First-principles data

crystal, symmetry, theory, electronic DOS in a window of about ±0.4 eV centered on the Fermi energy [states/eV per atom], spin polarisation in the vicinity of the Fermi level [%], max. atomic spin moment ms [Bohr magnetons]
Pr2Ni2ON3, Fmmm, PBEsol, 1.539, 68.88, 1.312